DFT results

At the r²SCAN level, TlBiHfTiO6 [R3m, rhombohedral] shows a bulk modulus of 105 GPa.
According to r²SCAN+rVV10, MgSiAsP [I2_12_12_1, orthorhombic] has a bulk modulus of 73 GPa.
According to r²SCAN+rVV10, layered LiMoO2 [R-3m, rhombohedral] has a bulk modulus of 186 GPa.
According to r²SCAN, Hf11N12 [P-3m1, trigonal] has a bulk modulus of 254 GPa.
At the r²SCAN+rVV10 level, GaGeSb [Imma, orthorhombic] shows a bulk modulus of 54 GPa.
According to GGA-PBEsol, Zr2Rh3Si [R-3m, rhombohedral] has a bulk modulus of 210 GPa.
According to r²SCAN, LaIr4Ge6 [I-42m, tetragonal] has a bulk modulus of 162 GPa.
At the r²SCAN level, Sc5Hf3As8 [R-3m, rhombohedral] shows a bulk modulus of 106 GPa.
According to PET-OMat-S (machine-learned potential), In6P3Sb2As [C2/m] has a bulk modulus of 56 GPa.
At the GGA-PBEsol level, Ag5Cu [Pmmm, orthorhombic] shows a bulk modulus of 124 GPa.
At the r²SCAN level, Nb4InSnC2 [P-6m2] shows a bulk modulus of 170 GPa.
According to HSE, ZrCu2Sn [Fm-3m, cubic] has a bulk modulus of 123 GPa.
At the MACE-MPA-0 (machine-learned potential) level, IrPtNi2Al4 [I4mm] shows a bulk modulus of 189 GPa.
According to r²SCAN, MnPd14Au [P4/mmm, tetragonal] has a bulk modulus of 177 GPa.
According to r²SCAN, Cu9SbAs2S12 [I-42m, tetragonal] has a bulk modulus of 80 GPa.
According to PET-OMat-S+D3(BJ) (machine-learned potential), LiVPtCd [F-43m] has a bulk modulus of 159 GPa.